DFT results

1. monoclinic Ba1 F1 Fe1 K1 O5 W1 (C2, No. 5), temperature: 300: r2SCAN+U (remark: without scattering by spins) largest eigenvalue of κ_lat (r2SCAN+U, phonon BTE, T = 300 K) 3.78 W/m-K, κl,avg (300 K, isotopically pure, BTE, r²SCAN+U) 3.10 W/m-K, BTE-calculated LTC along the a axis at 300 K using r2SCAN+U 3.77 W/m-K, lattice thermal conductivity along the b axis at 300 K (BTE, r2SCAN+U) 2.42 W/m-K, lattice thermal conductivity along the c axis at 300 K (BTE, r2SCAN+U) 3.36 W/m-K
2. film of hexagonal SrAg5(0001) on cubic GaAs(110): r2SCAN+rVV10 (remark: this method failed a lab check: work of separation) work of separation 1.27 J m-2
3. tetragonal Co1 Hf2 Zn1 (P4/mmm, No. 123): DFT-r2SCAN orbital-resolved DOS at EF for Hf 5d (eV⁻¹ per Hf atom) 1.12, orbital-resolved DOS at EF for Co 3d (eV⁻¹ per Co atom) 0.38, orbital-resolved DOS at EF for Zn 3d (eV⁻¹ per Zn atom) 0.020
4. monoclinic Al3 In1 N3 Sb1 (Pm, No. 6): SevenNet-0 (machine-learned potential) (remark: doubtful: it relaxed to a cell whose proportions differ from the given one's by over 8%) ΔHf -0.52 eV per atom
5. orthorhombic PbS (lead monosulfide) (Pnma, No. 62), n-type carriers: r2SCAN with spin–orbit coupling (remark: The undoped crystal's own electrons and holes change the coefficient by 10 μV/K or more up to 10¹⁸ per cm³ at 900 K, and the second set's often at heavier doping and lower temperature too. Those values hang on the gap, and on giving electrons and holes the same relaxation time. r2SCAN usually makes a gap too narrow. HSE06 gives these bands a gap of 1.31 eV) S at carrier concentration 1e+18 cm⁻³ and T = 900 K -632 uV/K, S at carrier concentration 1e+19 cm⁻³ and T = 900 K -459 uV/K, S at carrier concentration 1e+20 cm⁻³ and T = 900 K -273 uV/K, S at carrier concentration 1e+21 cm⁻³ and T = 900 K -128 uV/K
6. monoclinic Ge4 S1 Se4 Sn1 (Cm, No. 8), neutral O in an interstitial position, 30-atom cell, from the pure elements: DFT-r2SCAN (remark: doubtful: it relaxed to a cell whose proportions differ from the given one's by over 8%) energy of formation -0.84 eV
7. orthorhombic Ir1 Ni1 O4 (Cmmm, No. 65): DFT-r2SCAN net spin moment 0.00 μB per atom
8. K3ScP2 (Ibam): r2SCAN+rVV10 effective mass of electrons 0.66 m_0
9. tetragonal Li1 Nd1 O4 Ti1 (P4/nmm, No. 129), at 300 K: DFT-r2SCAN phonon thermal conductivity along the a axis 6.7 W/m-K, phonon thermal conductivity along b 6.7 W/m-K, LTC along the c-axis 4.2 W/m-K
10. La0.5Y0.5ScO3/LaAl0.5Sc0.5O3 on La0.5Y0.5ScO3(001): a dielectric-dependent hybrid with spin–orbit coupling valence band lineup (first layer measured from the second layer) -0.024 eV, computed Eg(first layer) 6.313 eV, computed Eg(second layer) 6.240 eV
11. Sr3Rh4Sb4 (Immm): DFT-r2SCAN average QTAIM charge of Sr 1.42 e, average QTAIM charge of Rh -0.78 e, average QTAIM charge of Sb -0.28 e
12. monoclinic S2 Se2 Te3 Y4 (C2/m, No. 12): r2SCAN+rVV10 average QTAIM charge of Y 1.95 e, average QTAIM charge of Te -0.85 e, average QTAIM charge of Se -1.29 e, average QTAIM charge of S -1.35 e
13. CsRbCuP (P21/m): r2SCAN+rVV10 number of electrons in occupied 5p states per Cs atom 5.9, DOS-weighted average of E − E_VBM over occupied Cs 5p states -10.18 eV, number of electrons in occupied 4p states per Rb atom 6.0, DOS-weighted average of E − E_VBM over occupied Rb 4p states -12.55 eV, number of electrons in occupied 3d states per Cu atom 9.8, DOS-weighted average of E − E_VBM over occupied Cu 3d states -2.28 eV
14. triclinic Ce1 Hf7 O16 (P1, No. 1): DFT-r2SCAN second-order elastic constant C11 362 GPa, second-order elastic constant C12 176 GPa, second-order elastic constant C13 123 GPa, second-order elastic constant C22 346 GPa, second-order elastic constant C23 130 GPa, second-order elastic constant C33 349 GPa
15. cubic Nb6 Sb1 Sn1 (Pm-3, No. 200): DFT-r2SCAN bulk modulus K 176 GPa
16. triclinic Ca2 Cr1 F10 Mn1 (P-1, No. 2), at 6 GPa: DFT-r2SCAN maximum site-projected spin moment 3.686 Bohr magnetons
17. BaSrZr2O6 (P4/mmm): DFT-r2SCAN dNN(Zr–O) 2.06 Å, dNN(Sr–O) 2.91 Å, dNN(Ba–O) 2.95 Å
18. orthorhombic F12 Ge1 S2 (Pnnm, No. 58): r2SCAN+rVV10 hole mass parallel to the c-axis 1.6 m_0, hole effective mass along [010] 6.5 m_0, effective hole mass parallel to a 11 m_0
19. orthorhombic Ga1 Gd1 (001) (Cmcm, No. 63), top layer Ga1 Gd1, then Ga1 Gd1: DFT-r2SCAN mean tensile surface stress (τ11 + τ22)/2 1.1 N/m
20. monoclinic Bi15 O24 Y1 (011) (Pm, No. 6), top layer 2 O, then O and 2 O, from the bulk band edges: DFT-r2SCAN CBM depth below vacuum 3.73 eV
21. tetragonal O4 Os1 Rb3 (I4/mmm, No. 139): SCAN+rVV10 spin polarization near the Fermi level 100 %, maximum site-projected spin moment 0.661 Bohr magnetons
22. α-Y2TiO5, Zr dopant on an Y site, site 4c at 0.14 0.25 0.56: DFT-HSE06 (remark: further charges may be stable) (+/0) level relative to the valence band maximum 4.38 eV, (+/0) level's depth below the conduction band minimum 0.81 eV
23. rhombohedral Ca1 I8 Na3 Tl3 (R-3m, No. 166): r2SCAN+rVV10 u_rms of Na along c at 298 K 0.201 Å, rms vibrational amplitude of sodium in a direction perpendicular to c at 298 K 0.181 Å, u_rms of Tl along c at 298 K 0.168 Å, rms vibrational amplitude of thallium in a direction perpendicular to c at 298 K 0.199 Å, u_rms of Ca along c at 298 K 0.163 Å, rms vibrational amplitude of calcium in a direction perpendicular to c at 298 K 0.160 Å
24. film of cubic NaBr(100) on trigonal Te(10-10): r2SCAN+rVV10 work of separation 0.192 J m-2, minimum distance across the interface d_min 3.54 Å, interface dipole potential -0.0729 eV
25. monoclinic As2 Nb3 P2 Ta1 (C2, No. 5), neutral As-site vacancy (site 2 of 2), 32-atom cell, from the pure elements: DFT-r2SCAN energy of formation 4.11 eV
26. Au2Cu3 (P4/m): HISS DOS near EF (about ±0.4 eV) 0.207 states/eV per atom
27. hexagonal B4 In5 Ir9 (P-62m, No. 189): DFT-r2SCAN unscreened free-carrier plasma energy ħω_p 3.74 eV, lowest bare plasma energy over all polarisations 3.56 eV, lowest plasmon energy 15.52 eV, solar energy absorption of an opaque layer 44 %, T_vis of a 10 nm film 25 %, width of the hyperbolic region 0.00 eV
28. orthorhombic silver gallium disulfide, N dopant on a S site, site 4a at 0.06 0.61 0.65, in the growth that favours it most: r2SCAN with HSE06 band edges energy of formation for net charge +2 with the electron chemical potential at the VBM 3.10 eV, energy of formation for net charge +1 with the electron chemical potential at the VBM 3.36 eV, energy of formation for net charge 0 with the electron chemical potential at the VBM 2.79 eV, energy of formation for net charge -1 with the electron chemical potential at the VBM 3.59 eV
29. orthorhombic Na2SeO4 (disodium selenate) (Cmcm, No. 63): DFT-r2SCAN ΔHf -1.47 eV per atom; vs lab value: Na2SeO4 (Fddd): formation enthalpy -258 kcal/mol (298 K)
30. C24H24N10O2Pd (P-1): r2SCAN+rVV10 density-of-states mass of conduction electrons 1.7 m_0, conduction-band effective DOS at 300 K 5.4e+19 cm^-3, splitting between the lowest and second-lowest conduction bands 0.33 eV, hole effective mass 45 m_0, DOS effective mass m*_DOS (holes) 16 m_0, effective valence band density of states (300 K) 1.7e+21 cm^-3
31. trigonal F1 Ir1 S1 (P3m1, No. 156): HSE06 with spin–orbit coupling intrinsic σ/τ along the a axis at 900 K 5.6e-05 ×10¹⁸ per Ω m s, c-axis electrical conductivity per relaxation time σ/τ of the undoped material at 900 K 9.9e-05 ×10¹⁸ per Ω m s
32. triclinic As1 H1 Se4 Tl2 (P1, No. 1): r2SCAN+rVV10 ΔHf -0.21 eV per atom